DFT results

At the DFT (r2SCAN) level, Ti5Ge3 (P6_3/mcm) (remark: metallic, and in good metals electrons carry most of the heat) shows an electronic thermal conductivity LσT at room temperature (Wiedemann–Franz) of 13 W/(m K), a Pugh's ratio B/G of 1.58, a longitudinal acoustic velocity of 6.59 km/s, a S-wave velocity VS of 3.87 km/s, an average elastic wave velocity vm of 4.29 km/s, a ΘD of 506 K and a κph,min of 1.3 W/(m K).
According to DFT (r2SCAN), Hf2Nb2Zn (I4/mmm) (remark: metallic, and in good metals electrons carry most of the heat) has an electronic thermal conductivity LσT at room temperature (Wiedemann–Franz) of 20 W/(m K), a Pugh's ratio B/G of 2.65, a longitudinal acoustic velocity of 4.28 km/s, a S-wave velocity VS of 2.14 km/s, an average elastic wave velocity vm of 2.41 km/s, a ΘD of 269 K and a κph,min of 0.67 W/(m K).
At the DFT (r2SCAN) level, Ti4C3O (R-3m) (remark: metallic, and in good metals electrons carry most of the heat) shows an electronic thermal conductivity LσT at room temperature (Wiedemann–Franz) of 19 W/(m K), a Pugh's ratio B/G of 1.49, a longitudinal acoustic velocity of 9.58 km/s, a S-wave velocity VS of 5.70 km/s, an average elastic wave velocity vm of 6.31 km/s, a ΘD of 868 K and a κph,min of 2.5 W/(m K).
At the DFT (r2SCAN) level, BaZnGe3 (I4mm) (remark: metallic, and in good metals electrons carry most of the heat) shows an electronic thermal conductivity LσT at room temperature (Wiedemann–Franz) of 37 W/(m K), a Pugh's ratio B/G of 2.05, a longitudinal acoustic velocity of 3.93 km/s, a S-wave velocity VS of 2.13 km/s, an average elastic wave velocity vm of 2.38 km/s, a ΘD of 251 K and a κph,min of 0.57 W/(m K).
According to DFT (r2SCAN), Pt2Si (I4/mmm) (at 300 K) (remark: metallic, and in good metals electrons carry most of the heat; the lattice part leaves out scattering by electrons, so may be too high) has an electronic thermal conductivity LσT at room temperature (Wiedemann–Franz) of 170 W/(m K), a lattice heat conductivity of 18 W/(m K), a kL (no isotope scattering) of 19 W/(m K), a lattice thermal conductivity at a grain size of 100 nm of 13 W/(m K), a lattice thermal diffusivity of 7.5 mm²/s, a CV/V of 2.46 MJ/(m³ K) and a heat-capacity-weighted phonon–phonon linewidth in per cent of frequency of 1.1.
According to DFT (r2SCAN), BaGa5 (P6/mmm) (remark: metallic, and in good metals electrons carry most of the heat) has a κe at room temperature (Wiedemann–Franz, PBEsol) of 19 W/(m K), a Pugh's ratio B/G of 4.13, a longitudinal acoustic velocity of 3.16 km/s, a S-wave velocity VS of 1.35 km/s, an average elastic wave velocity vm of 1.53 km/s, a ΘD of 161 K and a κph,min of 0.41 W/(m K).
According to DFT (r2SCAN), LaPt2Al2 (I4/mmm) (remark: metallic, and in good metals electrons carry most of the heat) has an electronic thermal conductivity LσT at room temperature (Wiedemann–Franz) of 33 W/(m K), a Pugh's ratio B/G of 5.19, a longitudinal acoustic velocity of 3.97 km/s, a S-wave velocity VS of 1.55 km/s, an average elastic wave velocity vm of 1.76 km/s, a ΘD of 194 K and a κph,min of 0.54 W/(m K).
At the DFT (r2SCAN) level, Pd7Zn (Fm-3m) (remark: metallic, and in good metals electrons carry most of the heat) shows an electronic thermal conductivity LσT at room temperature (Wiedemann–Franz) of 69 W/(m K), a Pugh's ratio B/G of 3.51, a longitudinal acoustic velocity of 4.64 km/s, a S-wave velocity VS of 2.11 km/s, an average elastic wave velocity vm of 2.38 km/s, a ΘD of 289 K and a κph,min of 0.82 W/(m K).